Calculated properties

Task: estimate the DFT (r2SCAN) result for Ba3V2O7 [#139] (AFM, alternating (100) planes).
Answer: density 6.283 g cm⁻³ and ⟨d_NN⟩ 2.152 angstrom

Q: What does DFT (r2SCAN) give for MnNi2Pt3 [#123]?
A: The density is 15.39 g cm⁻³, the formation energy with respect to competing phases is 11 meV atom⁻¹, the cohesive energy of the solid is 5.27 eV/atom and the density of states at the Fermi energy is 0.65 per eV per atom.

Q: What does r²SCAN+rVV10 give for Cu3Ga2P4 [#111]?
A: The density is 4.87 g cm⁻³, the formation energy with respect to competing phases is 196 meV atom⁻¹, the cohesive energy of the solid is 3.73 eV/atom and the density of states at the Fermi energy is 0.34 per eV per atom.

Task: estimate the DFT (r2SCAN) result for LaAu2As2 [#63].
Answer: density 10.5 g cm⁻³

Q: What does r²SCAN+rVV10 give for As8Se56Te36 glass?
A: The density is 4.916 g cm⁻³, the E-modulus is 15.515 GPa, the average atomic coordination is 2.183 and the mean bond length ⟨d⟩ is 2.549 angstrom.

Q: What does DFT (r2SCAN) give for Li4SiSb3 [#229]?
A: The density is 4.47 g cm⁻³, the formation energy with respect to competing phases is 268 meV atom⁻¹, the cohesive energy of the solid is 2.56 eV/atom and the density of states at the Fermi energy is 0.31 per eV per atom.

Task: estimate the r²SCAN+rVV10 result for As48Se52 glass (remark: a learned potential made the glass).
Answer: density 4.47 g cm⁻³

Q: What does hybrid DFT (HSE06) give for BaMgNa2V2O8 [#147]?
A: The density is 3.880 g cm⁻³, the ⟨d_NN⟩ is 1.892 angstrom, the length of lattice vector a is 5.524 angstrom, the lattice parameter c is 7.085 angstrom and the mean distance d_avg of the 4 nearest atoms from the Na site is 2.402 angstrom.